Formula & Symmetry & System & Theory & Result \\
\hline
PuCe$_2$Sb$_2$N$_2$ & C2/m, No. 12 & - & r²SCAN & size of the spin moment per cerium atom with spin-orbit interaction included 0.24 μ_B; size of the spin moment per plutonium atom with spin-orbit interaction included 3.76 μ_B \\
MgNaF$_3$ & Pm$\bar{3}$m, No. 221 & - & r²SCAN & elastic constant C$_{11}$ 166 GPa; elastic constant C$_{12}$ 35.7 GPa; elastic constant C$_{44}$ 39.5 GPa \\
Ba2SrSc2O6 & I4/mmm & - & HSE06 & calculated electronic band gap 4.03 eV \\
Ba3Au2Zn3 & Cmcm & - & r²SCAN & Im ε$_{inter}$ at ħω = 0.5 eV 83; Im ε$_{inter}$ at ħω = 0.75 eV 51; Im ε$_{inter}$ at ħω = 1 eV 38; Im ε$_{inter}$ at ħω = 1.25 eV 27; Im ε$_{inter}$ at ħω = 1.5 eV 18; Im ε$_{inter}$ at ħω = 2 eV 9.6 \\
ordered Sr$_{0.5}$Ca$_{0.5}$N$_2$ & C2, No. 5 & uniaxial strain ∥ [010]: +1% & WC & cell volume per atom 13.7 Å3/atom \\
CuMg$_2$As$_2$O$_8$ & P$\bar{1}$, No. 2 & - & r²SCAN & ΔE$_{hull}$ 0.0 meV per atom; cohesive energy per atom 4.61 eV atom⁻¹; crystallographic density D$_x$ 4.17 g/cm3 \\
ordered In$_{0.75}$Al$_{0.25}$As & P$\bar{4}$3m, No. 215 & paired Al-on-In and In-on-Al antisites, charge: 0 & r2SCAN+rVV10 & swap energy ΔE$_{swap}$ for two nearby atoms -0.02 eV \\
AlBe$_4$Ru & F$\bar{4}$3m, No. 216 & - & PBEsol & total magnetic moment per atom 0.00 μB per atom \\
C36 Laves phase Zn$_2$Hf & - & - & r²SCAN & √⟨u_c²⟩ of Hf at 298 K 0.067 Å; rms thermal displacement of Hf atoms normal to the c axis at 298 K 0.068 Å; √⟨u_c²⟩ of Zn at 298 K 0.080 Å; rms thermal displacement of Zn atoms normal to the c axis at 298 K 0.080 Å \\
La4As3F & Cmmm & - & r2SCAN+rVV10 & calculated electronic band gap 0.00 eV \\
SrNa$_2$F$_4$ & I4$_1$/amd, No. 141 & - & r²SCAN & hole eff. mass (ab plane) 2.1 m₀; hole effective mass along [001] 29 m₀ \\
ordered GaP$_{0.8}$Sb$_{0.2}$ & I$\bar{4}$, No. 82 & - & PET-OMat-S (machine-learned potential) & elastic tensor component C$_{44}$ 56.38 GPa; isotropic Poisson ratio (VRH) 0.226; estimated Vickers hardness (empirical correlation) 6.697 GPa; isotropic aggregate V$_P$ 5.334 km/s; polycrystalline transverse sound velocity 3.174 km/s; Debye temperature from elastic constants 371.0 K \\
YPt4Au & F-43m & - & PBEsol + SOC & ħω_max 32 meV \\
GaMg$_2$Ca$_8$ & C2/m, No. 12 & - & r²SCAN & elastic constant C$_{46}$ 2.4 GPa \\
α-FeC$_2$O$_4$·2H$_2$O & - & - & r2SCAN+U+rVV10 & phonon free energy F$_{ph}$(50 K) 169 meV per atom; phonon free energy F$_{ph}$(100 K) 167 meV per atom; phonon free energy F$_{ph}$(200 K) 161 meV per atom; phonon free energy F$_{ph}$(298 K) 149 meV per atom; phonon free energy F$_{ph}$(600 K) 89 meV per atom; phonon free energy F$_{ph}$(1000 K) -35 meV per atom \\
CuIr$_3$Hf$_4$ & Pmm2, No. 25 & - & r²SCAN & electric field gradient V$_{zz}$ at Cu 4.98 ×10²¹ V/m²; EFG asymmetry parameter η at the Cu site 0.04; unsigned quadrupole coupling constant (QCC) of Cu 26.5 MHz; frequency of the uppermost Cu NQR line 13.2 MHz \\